Simulation summary

Formula; Space group; Case; Method; Binding energy from the valence band top [eV]; Binding energy shift [eV]; Initial state part of the shift [eV]; Screening part of the shift [eV]
C16H12CoN2O6; P21/c; C 1s core level, reference: graphite, in space group 194; r²SCAN; 284.68; 0.28; -0.70; 0.98